Calculated properties

When BiAu3CaF2 in P4mm is calculated with r2SCAN, the net magnetic moment μ is 0.00 μB per atom. When Sc4Si2N in I4/mmm is calculated with r2SCAN, the net magnetic moment μ is 0.10 μB per atom. When SnRh2Np2 in P4/mbm is calculated with PBEsol+SOC, the net magnetic moment μ is 1.09 μB per atom. When PdNaK2F6 in I4/mmm is calculated with r2SCAN, the net magnetic moment μ is 0.00 μB per atom. We ran r2SCAN+rVV10 on Be4ZnTe5 in I-4m2 and found that its net magnetic moment μ is 0.00 μB per atom. When CrCoRbTe3 in P21/m is calculated with r2SCAN+rVV10, the net magnetic moment μ is 0.07 μB per atom. When VO in Pm-3m is calculated with r2SCAN, the net magnetic moment μ is 0.04 μB per atom. When Cu3Ag3Cs2Ge8Si6S24 in R3 is calculated with r2SCAN+rVV10, the net magnetic moment μ is 0.00 μB per atom. When Zr6Cr3Ir2Au in Cmmm is calculated with r2SCAN+rVV10, the net magnetic moment μ is 0.28 μB per atom. We ran r2SCAN on Gd10S19 in P42/n and found that its net magnetic moment μ is 0.00 μB per atom. We ran r2SCAN on NiPd2Co3 in Imma and found that its net magnetic moment μ is 1.23 μB per atom. We ran r2SCAN on RhLaSr2O6 in P21/c and found that its net magnetic moment μ is 0.20 μB per atom. We ran r2SCAN+U on V4MgO9 in P4/n and found that its net magnetic moment μ is 0.00 μB per atom. We ran r2SCAN on the (001) surface of Ni8Sb in I4/mmm (3.6 Å thick layer) and found that its net magnetic moment μ is 0.54 μB per atom. When Co3FeGe in Cmcm (pressurized to 2 GPa) is calculated with r2SCAN+rVV10, the net magnetic moment μ is 1.50 μB per atom. We ran r2SCAN on Gd6H2C3O in C2/m and found that its net magnetic moment μ is 3.66 μB per atom. When Tl2TcCl6 in P-3m1 is calculated with r2SCAN+rVV10, the net magnetic moment μ is 0.00 μB per atom. We ran r2SCAN on NpGd6O12 in R-3 and found that its net magnetic moment μ is 0.05 μB per atom. When V2MnAg2BaO8 in P-3 is calculated with r2SCAN+U, the net magnetic moment μ is 0.36 μB per atom. When IrCeGe3 in I4mm is calculated with r2SCAN, the net magnetic moment μ is 0.00 μB per atom. When TiPd3Zn2 in P4/mmm is calculated with r2SCAN, the net magnetic moment μ is 0.13 μB per atom. When MnGaSn in I4mm (+0.5% biaxial strain in the (001) plane) is calculated with mBEEF, the net magnetic moment μ is 0.00 μB per atom. When Cu2InNi in I-4m2 (with the lattice vectors of NiAgCu2) is calculated with PBEsol, the net magnetic moment μ is 0.00 μB per atom. We ran r2SCAN on LBO (LiB3O5) and found that its net magnetic moment μ is 0.00 μB per atom.